With r²SCAN, we obtain for NdAlGe<sub>2</sub>O<sub>7</sub> in P2<sub>1</sub>/c an average phonon frequency of the Nd atoms of 147 cm^-1, an average phonon frequency of the Al atoms of 434 cm^-1, an average phonon frequency of the Ge atoms of 304 cm^-1 and an average phonon frequency of the O atoms of 482 cm^-1.

With r2SCAN+U, we obtain for Fe<sub>2</sub>O(PO<sub>4</sub>) in C2/c an average phonon frequency of the Fe atoms of 213 cm^-1, an average phonon frequency of the P atoms of 651 cm^-1 and an average phonon frequency of the O atoms of 486 cm^-1.

Calculations on La3Au3Sb4 in I-43d with r2SCAN+rVV10 yield an average phonon frequency of the La atoms of 107 cm^-1, an average phonon frequency of the Au atoms of 79 cm^-1 and an average phonon frequency of the Sb atoms of 115 cm^-1.

With r2SCAN+rVV10, we obtain for C2H6AlBr3Te in Pbcm an average phonon frequency of the Al atoms of 336 cm^-1, an average phonon frequency of the C atoms of 620 cm^-1, an average phonon frequency of the H atoms of 1597 cm^-1, an average phonon frequency of the Te atoms of 108 cm^-1 and an average phonon frequency of the Br atoms of 94 cm^-1.

Calculations on GaNbO<sub>4</sub> in C2/m with r²SCAN yield an average phonon frequency of the Ga atoms of 232 cm^-1, an average phonon frequency of the Nb atoms of 277 cm^-1 and an average phonon frequency of the O atoms of 453 cm^-1.

With r2SCAN+U, we obtain for KAg<sub>2</sub>FeV<sub>2</sub>O<sub>8</sub> in P-3 an average phonon frequency of the K atoms of 99 cm^-1, an average phonon frequency of the Ag atoms of 85 cm^-1, an average phonon frequency of the Fe atoms of 232 cm^-1, an average phonon frequency of the V atoms of 405 cm^-1 and an average phonon frequency of the O atoms of 407 cm^-1.

With r²SCAN, we obtain for SrPd<sub>3</sub>O<sub>6</sub> in Cmmm an average phonon frequency of the Sr atoms of 157 cm^-1, an average phonon frequency of the Pd atoms of 230 cm^-1 and an average phonon frequency of the O atoms of 468 cm^-1.

Calculations on Sc<sub>3</sub>Hf<sub>5</sub>N<sub>8</sub> in R-3m with r²SCAN yield an average phonon frequency of the Sc atoms of 270 cm^-1, an average phonon frequency of the Hf atoms of 146 cm^-1 and an average phonon frequency of the N atoms of 499 cm^-1.